{"compound": "Mn2AlO6", "space_group": "P-31m", "method": "r²SCAN+U", "Al quadrupolar coupling constant C_Q (absolute value) [MHz]": 0.203, "Al NQR frequency ν_NQR (highest line) [MHz]": 0.061, "V_zz at the O nucleus [×10²¹ V/m²]": -5.85, "asymmetry parameter η of the O EFG tensor": 0.26, "O quadrupolar coupling constant C_Q (absolute value) [MHz]": 3.62, "O NQR frequency ν_NQR (highest line) [MHz]": 1.07}
{"compound": "(10-10)-oriented HfAl2Ga3La3O14 surface", "space_group": "#150", "system": "against: SiC", "method": "band alignment (HSE06, as a correction to r²SCAN)", "electron barrier height Φ_e from cubic SiC calculated with HSE06 [eV]": 2.90, "HSE06 valence band offset (hole barrier) from cubic SiC [eV]": 0.86, "lowest charge-carrier barrier from cubic-phase SiC with the HSE06 hybrid functional [eV]": 0.86}
{"compound": "Sc2O3 (110) (bixbyite type) with a Cu (001) overlayer", "method": "r²SCAN+rVV10", "remark": "this method failed a lab check: a work of adhesion's change between two substrates", "work of separation W_sep [J/m2]": 1.10, "min(W_sep, 2γ_metal) [J/m2]": 1.10, "wetting angle θ [degrees]": 117}
{"compound": "Rh19Y5P12", "space_group": "#189", "method": "r2SCAN meta-GGA", "theoretical electronic band gap [eV]": 0.00}
{"compound": "Ca3Pt2Ge4", "space_group": "C2/m", "method": "r2SCAN meta-GGA", "width of the hyperbolic frequency range [eV]": 0.00, "avg. Im ε_inter for λ from 800 to 2500 nm": 28}
{"compound": "InYSe3", "space_group": "#160", "system": "600 K", "method": "r²SCAN+rVV10", "upper cut-off frequency enclosing 50% of the integrated spectral thermal conductivity κ(ω) for 100 nm grains [cm^-1]": 49, "upper cut-off frequency enclosing 90% of the integrated spectral thermal conductivity κ(ω) for 100 nm grains [cm^-1]": 81}
{"compound": "Pd4HfSc5", "space_group": "#123", "method": "r2SCAN meta-GGA", "worst-axis ρ_0λ [×10⁻¹⁶ Ω m²]": 27.3}
{"compound": "TiAl3 (101) (I4/mmm) grown on BaS (100) (Fm-3m)", "method": "r²SCAN+rVV10", "remark": "this method failed a lab check: work of separation", "work of separation W_sep [J/m2]": 0.898}
{"compound": "C12H16Cl2N2Si", "space_group": "P-1", "method": "r²SCAN+rVV10", "hole effective mass at 12° from [110] [m₀]": 2.4, "hole effective mass at 6° from [01−1] [m₀]": 6.6, "hole effective mass at 24° from [1−10] [m₀]": 12}
{"compound": "Co2Be", "space_group": "Pnma", "system": "(012) surface", "method": "r2SCAN meta-GGA", "vacuum work function [eV]": 4.90}
{"compound": "Pt2LaBa3O9", "space_group": "#15", "method": "r2SCAN meta-GGA", "mean Bader basin volume V_Bader of Ba [Å³]": 24.0, "mean Bader basin volume V_Bader of La [Å³]": 17.2, "mean Bader basin volume V_Bader of Pt [Å³]": 12.0, "mean Bader basin volume V_Bader of O [Å³]": 13.7}
{"compound": "3C-SiC", "space_group": "#216", "system": "point defect Cl_C", "method": "r²SCAN with HSE06 band edges", "remark": "further charges may be stable", "number of unpaired spins in charge state +3": 0.00, "number of unpaired spins in charge state +2": 1, "number of unpaired spins in charge state +1": 0.00}
{"compound": "Ba6O5F", "space_group": "#12", "system": "300 K", "method": "r2SCAN meta-GGA", "remark": "metallic, and in good metals electrons carry most of the heat; the lattice part leaves out scattering by electrons, so may be too high", "a-axis phonon thermal conductivity κ_ph [W m-1 K-1]": 3.7, "phonon thermal conductivity along b [W m-1 K-1]": 3.5, "phonon thermal conductivity parallel to c [W m-1 K-1]": 3.8}
{"compound": "Ni3PdTi2HfP4", "space_group": "#6", "system": "using the HfTi2PdNi3As4 cell parameters", "method": "rev-vdW-DF2", "density of states within about 0.4 eV of the Fermi energy [states/eV per atom]": 0.441}
{"compound": "Cd3(AsO4)2", "space_group": "P21/c", "system": "interstitial Cd", "method": "HSE06 hybrid DFT", "remark": "further charges may be stable", "(+1/+2) charge transition level above the VBM [eV]": 3.35, "(+1/+2) charge transition level below the CBM [eV]": 0.15, "(0/+1) charge transition level above the VBM [eV]": 3.47, "(0/+1) charge transition level below the CBM [eV]": 0.04}
{"compound": "Ni3V2B2", "space_group": "#65", "method": "r2SCAN meta-GGA", "unscreened Drude plasma energy [eV]": 3.61, "minimum principal-axis bare plasma energy ħω_p,min [eV]": 2.29, "lowest plasmon energy [eV]": 11.90, "Q_LSP (−ε′/ε″) at 633 nm": 0.13, "solar absorptance α_s (opaque) [%]": 36, "visible light transmittance of a 10 nm film [%]": 19}